{"formula": "hexagonal MoN(10-10) on hexagonal WC(10-10)", "xc": "r²SCAN+rVV10", "interfacial work of separation [J/m2]": 4.13, "minimum interfacial distance [angstrom]": 2.03}